Calculated properties

Crystal	Symmetry	Theory	Result
ordered PbSe₀.₈Te₀.₂	P6₃/mmc, hexagonal	DFT (PBEsol)	density 6.759 g/cm³; mean distance to the nearest neighbour 3.009 Å; lattice constant a 5.210 Å; lattice constant c 30.93 Å
Y₃Si₆N₁₁	P4bm, tetragonal	r2SCAN meta-GGA	density 4.12 g/cm³; energy above competing phases -43 meV/atom; cohesive energy 6.18 eV/atom